Computed values

[r²SCAN] RhNi₇As₇Se₈S (P1, No. 1): bulk elastic modulus = 101 GPa
[r²SCAN] RuNi₈Se₈ (Fm-3m, No. 225): bulk elastic modulus = 115 GPa
[r²SCAN] TaTi₄C₅ (I4/m, No. 87): bulk elastic modulus = 279 GPa
[r²SCAN] LaPt2In3 (P6/mmm): bulk elastic modulus = 105 GPa
[r²SCAN] Ca4Sb2O9 (P-3c1): bulk elastic modulus = 121 GPa
[r²SCAN] Mo₂WZn₂O₈ (Cmc2₁, No. 36): bulk elastic modulus = 193 GPa
[r²SCAN] Sc₄AsSe₂S (P2/m, No. 10): bulk elastic modulus = 91 GPa
[r²SCAN] GaPdCoSc (F-43m, No. 216): bulk elastic modulus = 133 GPa
[r²SCAN] LiMgGe (Pmmn): bulk elastic modulus = 51 GPa
[r²SCAN] WMoMn2P4 (P-6m2): bulk elastic modulus = 149 GPa
[r²SCAN] CdGeO₃ ilmenite (R-3, No. 148): bulk elastic modulus = 176 GPa
[r²SCAN] Ni₄Co₄Fe (I4/mmm, No. 139): bulk elastic modulus = 216 GPa